Computed values

According to r2SCAN fit to orders, spinel CdCr2S4 in Fd-3m (transition: Curie) has a Curie temperature T<sub>C</sub> in the mean-field approximation (energy-mapping method) of 242 K, a spin-wave bandwidth (total-energy mapping method) of 65 meV and a D<sub>sw</sub> (energy-mapping method) of 45 meV Å².